{"compound": "AgCdCuSiTe4", "space_group": "I-4", "system": "magnesium dopant on a copper site (Mg_Cu), at the allowed chemical potentials that minimize its formation energy", "method": "r2SCAN+rVV10 with HSE06 band edges", "formation energy E_f of the defect with charge +1 for a Fermi level at the top of the valence band [eV]": 0.17, "formation energy E_f of the defect with charge 0 for a Fermi level at the top of the valence band [eV]": 1.32}
{"compound": "Be2K2O15Si6", "space_group": "Cmc21", "method": "r2SCAN shifted to the HSE06 gap", "optical absorption edge at 1 μm⁻¹ (direct transitions only) [eV]": 7.43, "computed absorption onset energy minus bandgap [eV]": 0.78, "optical absorption edge at 10 μm⁻¹ (direct transitions only) [eV]": 8.93, "coefficient of direct absorption for 589 nm light [per μm]": 0.00, "ideal solar cell efficiency η (thickness L = 0.5 μm, direct absorption) [%]": 0.0}